Computed values

1. Sc6Ba4O13 in Iba2: r²SCAN magnetic moment 0.00 μB/formula unit
2. PbTiS2 in R-3m: r²SCAN (remark: the magnetic order is undecided) magnetic moment 0.54 μB/formula unit
3. FeO (iron monoxide) in I41/acd: r²SCAN+U magnetic moment 0.00 μB/formula unit
4. Pt2OsV in P4/mmm: r²SCAN+rVV10 (remark: another spin order may be lower) magnetic moment 0.52 μB/formula unit
5. IrSn in P6/mmm: GGA-PBE magnetic moment 0.00 μB/formula unit
6. Ru2FePa in I4/mmm: r²SCAN magnetic moment 3.31 μB/formula unit
7. Ru3Co in P-6m2: r²SCAN magnetic moment 1.66 μB/formula unit
8. LiGeSbTe3 in R3m: r²SCAN+rVV10 magnetic moment 0.00 μB/formula unit
9. Ga7CuPr2 in P4mm: r²SCAN (remark: 4f moments left out) magnetic moment 0.00 μB/formula unit
10. RhNd2Si3 in P6/mmm: r²SCAN+rVV10 (remark: 4f moments left out) magnetic moment 0.00 μB/formula unit
11. AlZn2AsSe2 in P3m1: r²SCAN+rVV10 magnetic moment 0.00 μB/formula unit
12. Ni9O10 in P-1: r²SCAN+U magnetic moment 0.00 μB/formula unit
13. TaRuNi2O6 in R3: OFR2 (remark: another spin order may be lower) magnetic moment 1.0 μB/formula unit
14. YFe2Al10 in Cmcm: GGA-PBEsol magnetic moment 0.00 μB/formula unit
15. AgHf2O6B in P21/c: HSE magnetic moment 0.00 μB/formula unit
16. MnCrO4 in Cmmm: r²SCAN (remark: other calculations of this phase find no net moment) magnetic moment 1.00 μB/formula unit
17. SnAs2O7 in C2: r²SCAN magnetic moment 0.00 μB/formula unit
18. OsNiSe4 in P21/c: r²SCAN magnetic moment 0.00 μB/formula unit
19. CaCuO2 in Cmmm: r²SCAN+U+rVV10 magnetic moment 0.00 μB/formula unit
20. CuNaC2 in P4/mmm: r²SCAN magnetic moment 0.00 μB/formula unit
21. In7As5S3 in P3m1: r²SCAN+rVV10 magnetic moment 0.00 μB/formula unit
22. BiSc2As in R-3m: r²SCAN magnetic moment 0.00 μB/formula unit
23. SnMnCoF6 in R3: HSE magnetic moment 2.00 μB/formula unit
24. CoLa3 in Immm: r²SCAN+rVV10 magnetic moment 0.00 μB/formula unit